{"compound": "Mg₂PBr", "space_group": "R3̄m", "method": "r2SCAN+rVV10", "unit cell volume (hexagonal axes, 12 atoms) [Å³]": 255.6, "volume per atom [Å³]": 21.30}